Computed values

compound	space group	method	n_e − n_o
rock-salt PbTe	Fm-3m, no. 225	N12	0.000